Compound & Symmetry & Method & Remark & Result \\
\hline
Pb6C5Ge & No. 156 & SevenNet-0 (machine-learned potential) & - & cell volume V 252.2 Å³; number of atoms in the cell 12 \\
CoPtAgAl3 & No. 139 & PET-OMat-S (machine-learned potential) & - & cell volume V 346.9 Å³; number of atoms in the cell 24 \\
PdNb2S4 & Pbam & r2SCAN+rVV10 & - & cell volume V 301.7 Å³; number of formula units Z 2 \\
Y2Zr2PbSb & No. 74 & GAM & - & cell volume V 638.5 Å³; number of atoms in the cell 24; volume per atom 26.60 Å³ \\
MnO(OH)·H2O & No. 1 & r2SCAN+U & - & cell volume V (42 atoms) 328.9 Å³ \\
BaVSe2H & No. 123 & r²SCAN & not the ground state & cell volume V (Z = 1) 107.1 Å³ \\
Y4PtGa3 & No. 44 & r²SCAN & - & cell volume V (Z = 2) 375.1 Å³ \\
B11 ZrAg & No. 129 & MEAM (force field) & - & cell volume V 79.85 Å³; number of formula units Z 2 \\
ScNb4 & C2/m & HSE & - & cell volume V (Z = 2) 187.0 Å³ \\
RhCoZnAl & No. 216 & GGA-PBEsol & - & cell volume V (16 atoms) 196.4 Å³; volume per atom 12.27 Å³ \\
Li2AgPS4 & No. 31 & HSE06+D3 & - & cell volume V 302.4 Å³; number of formula units Z 2; volume per atom 18.90 Å³ \\
LiBiTeO6 & No. 74 & GGA-PBEsol & - & cell volume V (Z = 4) 558.1 Å³ \\
Cd31CmPTe23S8 & No. 8 & r2SCAN+rVV10 & - & cell volume V (128 atoms) 4081 Å³ \\
Al4P3As & No. 38 & GGA-PBE & - & cell volume V 345.0 Å³; number of atoms in the cell 16 \\
Bi2Sb2S3Te3 & No. 8 & PBE+D3(BJ) & - & cell volume V 570.0 Å³; number of formula units Z 2 \\
Y5Sc4Mg & P2/m & r²SCAN & - & cell volume V 580.0 Å³; number of formula units Z 2 \\
CuAl2PN4 & No. 62 & r²SCAN & - & cell volume V (32 atoms) 325.8 Å³; volume per atom 10.18 Å³ \\
Hg4GeS6 & No. 9 & r²SCAN & - & cell volume V (44 atoms) 1068 Å³ \\
Zn2SeTe & No. 8 & r²SCAN & - & cell volume V 205.2 Å³; number of atoms in the cell 8; volume per atom 25.65 Å³ \\
C14 Laves phase Mg2Cu3Si & - & r²SCAN & - & cell volume V (12 atoms) 167.6 Å³; volume per atom 13.97 Å³ \\
Ru5Ir & No. 155 & r²SCAN & - & cell volume V (hexagonal axes) 245.9 Å³; number of atoms in the cell 18; volume per atom 13.66 Å³ \\
thortveitite-type In2Ge2O7 & - & MACE-MPA-0+D3(BJ) (machine-learned potential) & - & cell volume V (22 atoms) 291.4 Å³ \\
Zr3ReOs2Sn3 & No. 189 & r²SCAN & - & cell volume V 171.7 Å³; number of atoms in the cell 9 \\
RhAs4 & No. 14 & r²SCAN & - & cell volume V 190.8 Å³; number of atoms in the cell 10; volume per atom 19.08 Å³ \\
Cs2SbBrCl5 & No. 141 & HSEsol & - & cell volume V (72 atoms) 2316 Å³; volume per atom 32.17 Å³ \\
K2GaBO4 & F-43m & r²SCAN & - & cell volume V 429.9 Å³; number of formula units Z 4 \\
NiB2 & No. 191 & r²SCAN & - & cell volume V 23.58 Å³; number of formula units Z 1 \\
La2CuIrO6 & C2/m & r2SCAN+U & - & cell volume V 252.8 Å³; number of formula units Z 2 \\
Si9C7 & P3m1 & r2SCAN+rVV10 & - & cell volume V 180.0 Å³; number of atoms in the cell 16; volume per atom 11.25 Å³ \\
Cu2Se & No. 2 & r²SCAN & - & cell volume V 298.3 Å³; number of atoms in the cell 18 \\
LiIn7Nb8F48 & R-3 & r²SCAN & - & cell volume V (hexagonal axes, Z = 3) 3602 Å³; volume per atom 18.76 Å³ \\
IrNiCuGa3 & No. 99 & r²SCAN & - & cell volume V 78.14 Å³; number of atoms in the cell 6 \\